With DFT-r2SCAN, we obtain for Sc12RhIn3 intermetallic (P4/mmm) an electron count per formula unit in the interstitial region of 0.57. Calculations on the scandium magnesium cobalt carbide Sc2MgCoC (P4/mmm) with DFT-r2SCAN yield an electron count per formula unit in the interstitial region of 0.83. With DFT-r2SCAN, we obtain for the calcium germanide Ca3Ge2 (P4/mbm) an electron count per formula unit in the interstitial region of 0.17. With DFT-r2SCAN, we obtain for La12Ni6Al intermetallic (Im-3) an electron count per formula unit in the interstitial region of 0.49. With DFT-r2SCAN, we obtain for La12Co6Ga intermetallic (Im-3) an electron count per formula unit in the interstitial region of 0.59. Calculations on Ce6Mg23C (Fm-3m) with DFT-r2SCAN yield an electron count per formula unit in the interstitial region of 0.48. With DFT-r2SCAN, we obtain for the calcium chromium nitride Ca3CrN3 (P63/m) an electron count per formula unit in the interstitial region of 0.25. With DFT-r2SCAN, we obtain for the yttrium magnesium carbide Y3MgC4 (Immm) an electron count per formula unit in the interstitial region of 0.51. With DFT-r2SCAN, we obtain for Ti4FeIr intermetallic (P4/mmm) an electron count per formula unit in the interstitial region of 0.14. Calculations on BCa2N2 (I4/mmm) with DFT-r2SCAN yield an electron count per formula unit in the interstitial region of 0.13.